Computed values

formula  symmetry  method  result
C22H18O8Zn  C2  r2SCAN+rVV10  shear modulus G 4.8 GPa; Young's modulus E 12.8 GPa; ν 0.33; mass density 1.63 g/cm^3; bulk modulus −V(∂P/∂V) 12.0 GPa; universal anisotropy index (5G_V/GR + KV/KR − 6) 2.9
Ac4GeSe3  R-3m  DFT-r2SCAN  shear modulus G 32 GPa; Young's modulus E 82 GPa
Ca3PdGa3Ge2  P-62m  DFT-r2SCAN  shear modulus G 46.7 GPa; Young's modulus E 114 GPa; ν 0.22; mass density 5.30 g/cm^3; bulk modulus −V(∂P/∂V) 66.6 GPa; universal anisotropy index (5G_V/GR + KV/KR − 6) 0.25
Ba2AsCl  R-3m  r2SCAN+rVV10  shear modulus G 18 GPa; Young's modulus E 44 GPa
TaReOsAl  F-43m  DFT-r2SCAN  shear modulus G 126 GPa; Young's modulus E 328 GPa
CoSn4  P4/mmm  DFT-r2SCAN  shear modulus G 41.2 GPa; Young's modulus E 103 GPa; ν 0.25; mass density 7.64 g/cm^3; bulk modulus −V(∂P/∂V) 68.7 GPa; universal anisotropy index (5G_V/GR + KV/KR − 6) 0.56
Cs2PtH6  Fm-3m  DFT-r2SCAN  shear modulus G 5 GPa; Young's modulus E 14 GPa
Cu4PbP10  R3m  DFT-r2SCAN  shear modulus G 54.6 GPa; Young's modulus E 133 GPa; ν 0.22; mass density 4.60 g/cm^3; bulk modulus −V(∂P/∂V) 78.2 GPa; universal anisotropy index (5G_V/GR + KV/KR − 6) 0.63